Computed values

Crystal, Symmetry, System, Functional, Remark, Result
CuNi(CN)4, Cmcm, -, HSE06, -, maximum magnitude of the atomic-sphere moment μ(Cu) 0.76 μB
TaNbCo2Si2, "P-4m2, No. 115", "+1.5% biaxial strain in (001), no Poisson relaxation", r2SCAN, -, static k value 30.5
Mg5Ag2In, "I4/mcm, No. 140", -, r2SCAN, -, mean Bader atomic volume of magnesium 8.6 Å3; mean Bader atomic volume of silver 37.2 Å3; mean Bader atomic volume of indium 50.6 Å3
UFe2CSi, Cmcm, "Ge substituting for Si, 16.7% Ge", PBEsol+SOC, doubtful, density of electronic states g(E) within roughly 0.4 eV on either side of the Fermi level 1.355 states/eV per atom; cell spin magnetic moment 0.614 μB; highest spin moment of any atom 0.154 μB; magnitude of the largest atomic orbital magnetic moment 0.114 μB
K2TiSe3, "C2/c, No. 15", -, HSE06, -, calculated band gap Eg 1.76 eV
GeSi3, P-4m2, "(101) surface, ending in 2 Si over GeSi, from the bulk band edges", HSE06, -, surface ionization potential (IP) 5.06 eV
La2AgAu3Si4, "P-4m2, No. 115", -, r2SCAN, -, shear modulus of elasticity 44.6 GPa; E-modulus 118 GPa; ν 0.32; density ρ 9.14 g cm⁻³; modulus of hydrostatic compression 111 GPa; universal anisotropy factor AU 0.20
Y2N, R-3m, -, r2SCAN, -, "r2SCAN square-wire resistivity ρ (w = 8 nm, T = 300 K, any SOC correction included) 47.5 μΩ-cm; Drude momentum relaxation time of electrons at 300 K in r2SCAN, with any spin-orbit coupling correction included 9.1 fs; Ziman resistivity ρe-ph at T = 77 K (r²SCAN plus SOC correction, if any) 5.28 μΩ-cm; Drude plasma energy at the r2SCAN level, with any correction for the spin-orbit interaction 3.43 eV; r2SCAN phonon-limited temperature coefficient of resistivity α at 300 K with any correction for spin-orbit coupling 0.393 % per K; ρ_max/ρ_min over crystal directions 3.52"
NaVO(AsO4), "P2_1/c, No. 14", -, r²SCAN+U, -, electron m* (∥ c) 1.3 m0
CoRhS4, "P2_1/c, No. 14", -, r2SCAN, -, formation energy per atom -0.51 eV/atom
Cr3GeN(001), "P-42_1m, No. 113", "outermost layer Ge, subsurface 2 Cr and, on the other side, outermost layer 2 Cr, subsurface 2 N", r2SCAN, -, surface energy γ̄ (mean of top and bottom surfaces) 1.43 J m⁻²; mean direction-averaged surface stress (tensile positive) 2.0 N/m
ZrNi2Si2, "I4/mmm, No. 139", (001) in-plane biaxial strain of -1.2%, HSE06, -, lowest zone-centre optic mode frequency (negative when imaginary) 170.4 cm⁻¹
"Fm-3m Au(100) on Pm-3m TlBr(110), fit 3", -, -, r²SCAN+rVV10, -, shortest interfacial contact distance 2.77 Å; interface dipole 0.647 eV
LaY2Zn4Si4, "Immm, No. 71", -, r2SCAN, -, density of states at the Fermi energy 0.27 per eV per atom
AgVAsO6, "C2/c, No. 15", -, r2SCAN, -, energy offset ΔE to the next same-spin valence band 0.00 eV
BaMg2Sb2(0001) [P-3m1] covered by ZnSe(100) [F-43m], -, -, r²SCAN+rVV10 with HSE06 band edges, -, valence band offset Ev(film) − Ev(substrate) -1.06 eV; conduction band offset Ec(film) − Ec(substrate) 0.111 eV
Ba4Ir3TaO12(01-12), "R-3m, No. 166", "outermost layer Ba, subsurface O", r2SCAN, -, surface energy 1.09 J m⁻²
jeppeite (K2Ti6O13), -, at a temperature of 300 K, r2SCAN, -, Λ_median of heat-carrying phonons 20 nm; median velocity of the phonons responsible for heat conduction 3.4 km/s; median τph (heat carriers) 5.0 ps
SrLa2InN, "P4/mmm, No. 123", -, PBEsol, -, bulk modulus B 62 GPa
RbLaTeSe, "R3m, No. 160", -, r²SCAN+rVV10, -, Rb 4p orbital occupancy per atom 6.0; occupied Rb 4p band center relative to the valence band maximum -10.62 eV; La 5d orbital occupancy per atom 1.8; La 4f orbital occupancy per atom 0.2; occupied La 4f band center relative to the valence band maximum -0.82 eV; Te 5s orbital occupancy per atom 1.7
Pt2SnS6, C2/m, "S vacancy, site 4i at 0.33 0 0.9", r²SCAN+rVV10 with HSE06 band edges, further charges may be stable, "ZPL position for hole capture by a center of charge 0 1.18 eV; relaxation energy for hole capture in charge state 0 0.35 eV; mean phonon energy Eph for capture of a hole by the 0 charge state 16 meV; Huang–Rhys factor S (lower bound, hole capture, q = 0) 21.6; classical activation energy for non-radiative capture of a hole by the defect with charge 0 0.49 eV; emission peak energy for radiative hole capture in charge state 0 0.83 eV"
RhNiPt2Al4, "Imm2, No. 44", -1.6% strain applied along the [010] axis, r2SCAN, "doubtful: the k-mesh, or the interpolation on it, may be too coarse", cell length a 5.910 Å; c 12.45 Å; smallest first-neighbour distance of aluminum 2.553 Å; maximum distance from Al to its first-shell neighbors 3.166 Å
orthorhombic Bi2Se3, Pnma, "Se on Bi's site, site 4c at 0.01 0.25 0.17, in the growth that favours it most", r²SCAN+rVV10 with HSE06 band edges, -, energy of formation for net charge +1 with the electron chemical potential at the VBM 0.12 eV; energy of formation for net charge 0 with the electron chemical potential at the VBM 1.03 eV; energy of formation for net charge -1 with the electron chemical potential at the VBM 1.41 eV
CaGaSn, "P6_3/mmc, No. 194", -, r2SCAN, -, electric field gradient Vzz at Ga 4.16 ×10²¹ V/m²; electric field gradient asymmetry η at the gallium nucleus 0.00; absolute value of eQV_zz/h at the gallium nucleus 17.2 MHz; highest Ga NQR frequency 8.61 MHz; electric field gradient Vzz at Sn -8.13 ×10²¹ V/m²; electric field gradient asymmetry η at the tin nucleus 0.00
SrMgCo2F8, "P2/m, No. 10", -, r²SCAN+U, -, Neel temperature 5.6 K; magnetic transition temperature from mean-field theory (MFT) 21 K; paramagnetic Curie temperature θp -8.6 K; magnon band width 4.4 meV; spin-wave velocity vsw (maximum) 1.5 km/s; lowest magnon velocity 0.06 km/s
ScFeAl2(110), "P4/mmm, No. 123", t_film = 6.2 Å, HSE06, doubtful, spin polarisation of the electronic states near the Fermi level -1.31 %
Rb5CeO4, Cmmm, -, r²SCAN+rVV10, -, spectral reflectance R(λ) at 450 nm 9 %; spectral reflectance R(λ) at 550 nm 6 %; spectral reflectance R(λ) at 633 nm 4 %; spectral reflectance R(λ) at 650 nm 3 %
Fe2Ga, P4/mmm, -, r2SCAN, -, density ρ 8.06 g cm⁻³; E_hull (compound itself excluded from the hull) 28 meV per atom; cohesive energy 4.16 eV/atom; electronic DOS g(EF) 0.55 per eV per atom
ZrSn2F8, "C2/m, No. 12", -, r²SCAN and r²SCAN+rVV10, -, clamped-ion dielectric permittivity ε(∞) 2.81; vibrational part of the static dielectric constant 11.2; refractive index n 1.68; linear birefringence 0.064; reflectance in the transparent region below the gap 0.064; electronic part of the polarisability (αel) 16.5 Å³ per formula unit
SnAsTe3, "R3m, No. 160", -, r²SCAN+rVV10, -, worst-axis ρ0λ 26.8 ×10⁻¹⁶ Ω m²
Cr3Al4, "I4/mmm, No. 139", -, r2SCAN, -, net spin moment 0.00 μB/atom
rhombohedral BS, -, -, TASK, -, calculated min. direct gap 3.504 eV